Simulation summary

* Na3Yb2(BO3)3 (Amm2): r2SCAN hole mass (along a) 2.0 m_e, hole mass (along c) 3.8 m_e, hole mass (along b) 8.8 m_e
* CoAuAl2 intermetallic (P4/mmm): r2SCAN field gradient Vzz (Co) 1.29 ×10²¹ V/m², field gradient's asymmetry (Co) 0.00, quadrupole coupling size (Co) 13.1 MHz, highest NQR line (Co) 2.81 MHz, field gradient Vzz (Al) 0.19 ×10²¹ V/m², field gradient's asymmetry (Al) 0.00